Calculated properties

With optB88-vdW, we obtain for cubic Li-Au-Sn compound Li2AuSn [F-43m] a conventional cell volume (Z = 4) of 283.3 Å³. Calculations on monoclinic Cu2GeS3 [Cc] with DFT (r2SCAN) yield a conventional cell volume (24 atoms) of 438.2 Å³ and a volume per atom of 18.26 Å³. Calculations on tetragonal Hf-Zr-Rh-Cu compound Hf5ZrRh4Cu2 [I4/mmm] with DFT (r2SCAN) yield a conventional cell volume of 410.7 Å³ and a number of atoms in the cell of 24. With DFT (r2SCAN), we obtain for tetragonal ytterbium fluoride (YbF2) [P42/mnm] a conventional cell volume (6 atoms) of 101.3 Å³ and a volume per atom of 16.88 Å³. Calculations on tetragonal silver gallium telluride (AgGaTe2) [P-4m2] with DFT (r2SCAN) yield a conventional cell volume of 122.7 Å³, a number of atoms in the cell of 4 and a volume per atom of 30.68 Å³. Calculations on tetragonal Ba2CuFeO3S [P4/nmm] with MACE-MPA-0 (machine-learned potential) yield a conventional cell volume (16 atoms) of 270.7 Å³. Calculations on CuTe [F-43m] with r²SCAN+rVV10 yield a conventional cell volume of 196.0 Å³ and a number of formula units Z of 4. Calculations on Cs3AgF4 [Immm] with DFT (r2SCAN) yield a conventional cell volume of 388.0 Å³, a number of formula units Z of 2 and a volume per atom of 24.25 Å³. Calculations on Heusler ScNi2Sn [Fm-3m] with DFT (LDA) yield a conventional cell volume of 227.0 Å³ and a number of atoms in the cell of 16. Calculations on orthorhombic Ta-Ru-Al compound Ta2Ru3Al3 [Pmmm] with DFT (PBE) yield a conventional cell volume of 121.5 Å³, a number of formula units Z of 1 and a volume per atom of 15.19 Å³. Calculations on hexagonal Zn3BiPAs2 [P-6m2] with DFT (LDA) yield a conventional cell volume of 177.1 Å³ and a number of formula units Z of 1. Calculations on triclinic GeVO(PO4) [P-1] with r²SCAN+U yield a conventional cell volume (Z = 2) of 199.5 Å³ and a volume per atom of 12.47 Å³.